HgCdO2 in R-3m, interstitial O
functional: HSE06
transition level ε(0/1+) measured from the VBM: 0.21 eV
transition level ε(0/1+) measured down from the CBM: 1.71 eV

CuPt-ordered Ga2AsP in R3m, interstitial H
functional: DD-RSH-CAM
transition level ε(1-/1+) measured from the VBM: 1.05 eV
transition level ε(1-/1+) measured down from the CBM: 0.87 eV

orthorhombic BaSi$_{2}$ in Pnma, H at an interstitial site
functional: r2SCAN with HSE06 band edges
remark: further charges may be stable
transition level ε(1-/1+) measured from the VBM: 0.81 eV
transition level ε(1-/1+) measured down from the CBM: 0.47 eV

double perovskite Ba$_{2}$InNbO$_{6}$, La on the Ba site
functional: HSE06
remark: further charges may be stable
transition level ε(0/1+) measured from the VBM: 4.35 eV
transition level ε(0/1+) measured down from the CBM: 0.77 eV